Calculated properties

crystal & space group & functional & remark & result \\
\hline
Tl$_{2}$TeCl$_{6}$ & #225 & r2SCAN+rVV10 & - & unit cell volume 1001 Å³; number of atoms in the cell 36; volume per atom 27.80 Å³ \\
ZrC & #160 & MACE-MPA-0 (machine-learned potential) & - & unit cell volume (hexagonal axes, Z = 15) 479.5 Å³ \\
Rb2PdF3Cl & Amm2 & DFT-PBEsol & - & unit cell volume 311.5 Å³; number of atoms in the cell 14 \\
GeSi3 & P-4m2 & GFN1-xTB (tight binding) & - & unit cell volume 90.20 Å³; number of formula units Z 1 \\
Al$_{8}$CoFeMn$_{2}$ & #139 & HISS & doubtful & unit cell volume (Z = 2) 309.5 Å³; volume per atom 12.90 Å³ \\
CaLi$_{2}$SiO$_{4}$ & #121 & DFT-PBEsol & - & unit cell volume 163.2 Å³; number of atoms in the cell 16; volume per atom 10.20 Å³ \\
InNi$_{2}$Sb & #31 & DFT-PBEsol & - & unit cell volume (Z = 2) 128.4 Å³; volume per atom 16.04 Å³ \\
Hf2ZrSiO8 & I-42m & DFT-PBEsol & - & unit cell volume 251.2 Å³; number of atoms in the cell 24; volume per atom 10.47 Å³ \\
InCr3V2S8 & Cm & DFT-r2SCAN & - & unit cell volume 515.8 Å³; number of formula units Z 2 \\
InLu$_{3}$O$_{6}$ & #146 & DFT-r2SCAN & - & unit cell volume (hexagonal axes) 402.3 Å³; number of formula units Z 3; volume per atom 13.41 Å³ \\
Nb$_{3}$TaSe$_{8}$ & #166 & r2SCAN+rVV10 & - & unit cell volume (hexagonal axes) 812.9 Å³; number of atoms in the cell 36; volume per atom 22.58 Å³ \\
NbW$_{6}$Ta & #123 & DFT-r2SCAN & - & unit cell volume (8 atoms) 130.4 Å³; volume per atom 16.31 Å³ \\
NbRb$_{3}$Se$_{2}$Te$_{2}$ & #42 & r2SCAN+rVV10 & - & unit cell volume 1244 Å³; number of formula units Z 4 \\
hexagonal Ge2Sb2Te5 & P-3m1 & DFT-PBE & - & unit cell volume 280.7 Å³; number of formula units Z 1 \\
Al$_{5}$HfTaTi & #123 & DFT-HSE06 & - & unit cell volume 133.2 Å³; number of atoms in the cell 8; volume per atom 16.65 Å³ \\
RbCsTeSe & #156 & PET-OMAD-S (machine-learned potential) & - & unit cell volume 172.4 Å³; number of formula units Z 1 \\
CaSr$_{2}$BaSe$_{4}$ & #10 & optB88-vdW & - & unit cell volume 250.1 Å³; number of formula units Z 1 \\
TiMg$_{2}$SiO$_{6}$ & #8 & DFT-r2SCAN & - & unit cell volume (Z = 2) 216.0 Å³; volume per atom 10.80 Å³ \\
In4Al2P3As3 & Cm & DFT-PBEsol & - & unit cell volume 597.0 Å³; number of formula units Z 2; volume per atom 24.87 Å³ \\
Cd$_{2}$GeTe$_{4}$ & #82 & DFT-HSE06 & - & unit cell volume 472.6 Å³; number of atoms in the cell 14 \\
γ-CuTi & #129 & AM05 & - & unit cell volume (Z = 2) 55.20 Å³; volume per atom 13.80 Å³ \\
AlSc$_{3}$N$_{4}$ & #38 & optPBE-vdW & - & unit cell volume 225.8 Å³; number of formula units Z 2 \\
AlIr$_{2}$Ti & #139 & OFR2 & - & unit cell volume 113.0 Å³; number of formula units Z 2; volume per atom 14.12 Å³ \\
Hf$_{5}$Sc$_{5}$C$_{2}$N$_{8}$ & #166 & DFT-r2SCAN & - & unit cell volume (hexagonal axes, Z = 3) 699.6 Å³; volume per atom 11.66 Å³ \\
LiGe & #88 & DFT-PBE & - & unit cell volume (Z = 16) 559.4 Å³ \\
B2 RuAl & #221 & DFT-PBEsol & - & unit cell volume 26.35 Å³; number of formula units Z 1 \\
CuTlO$_{3}$ & #161 & DFT-r2SCAN & - & unit cell volume (hexagonal axes) 331.2 Å³; number of formula units Z 6 \\
KSb$_{5}$S$_{8}$ & #7 & r2SCAN+rVV10 & - & unit cell volume (56 atoms) 1446 Å³ \\
WNbGe$_{2}$Si$_{2}$ & #12 & PET-MAD-S 1.6 (machine-learned potential) & - & unit cell volume (Z = 2) 177.1 Å³ \\
Sn$_{2}$GeSi$_{5}$ & #44 & DFT-r2SCAN & - & unit cell volume 764.7 Å³; number of formula units Z 4 \\
PtGe$_{2}$ & #58 & PET-MAD-S 1.6 (machine-learned potential) & - & unit cell volume (6 atoms) 106.9 Å³ \\
Zn$_{4}$Au$_{2}$Pt$_{3}$Rh$_{3}$ & #139 & DFT-r2SCAN & - & unit cell volume 347.6 Å³; number of atoms in the cell 24 \\